Calculated properties

Calculations on triclinic Li2Cu5Si4O14 (P-1) with Boltzmann equation in r2SCAN+U (remark: without scattering by spins) yield a r2SCAN+U Boltzmann-transport phonon thermal conductivity anisotropy factor (highest/lowest direction) at T = 300 K of 2.75, a κ_lat along the lowest-conductivity axis (T = 300 K, BTE, r²SCAN+U) of 2.18 W/(m K) and an isotropically averaged lattice contribution to the thermal conductivity at 300 K (DFT+U, r2SCAN functional) of 4.36 W/(m K).
Calculations on tetragonal Ni6AlGe (P4/mmm) with DFT-r2SCAN yield a CIELAB lightness L* of 82, an a* of 0.00, a colour coordinate b* of 7 and a CIELAB chroma of 7.